[r2SCAN] TiRh (P4/mmm, No. 123): unit cell volume (Z = 1) = 29.44 Å³
[PBEsol] Ga3NSb2 (F222): unit cell volume (24 atoms) = 521.0 Å³
[EAM (force field)] Cu2Co8Ni (C2/m, No. 12): unit cell volume = 247.2 Å³, number of atoms in the cell = 22
[LDA] In2AlP3 (I-4m2, No. 119): unit cell volume (12 atoms) = 280.3 Å³
[r2SCAN] La3Ni3Sb4 (I-43d, No. 220): unit cell volume = 932.8 Å³, number of atoms in the cell = 40
[PBEsol] WGe2SiO8 (C2, No. 5): unit cell volume (24 atoms) = 400.6 Å³
[r2SCAN] NbGe6 (P-1, No. 2): unit cell volume (Z = 10) = 1418 Å³
[r2SCAN] Ta2WMo3 (Amm2): unit cell volume = 197.1 Å³, number of formula units Z = 2
[r2SCAN] Cs2Pt(NO3)5 (P3_221, No. 154): unit cell volume = 1103 Å³, number of formula units Z = 3, volume per atom = 15.98 Å³
[SCAN] Ta2GaB (P6_3/mmc, No. 194): unit cell volume (Z = 2) = 116.8 Å³
[PET-MAD-S 1.6 (machine-learned potential)] LiScAuGa (F-43m, No. 216): unit cell volume (Z = 4) = 264.5 Å³
[r2SCAN] TaAlB4 (Immm, No. 71): unit cell volume (12 atoms) = 106.2 Å³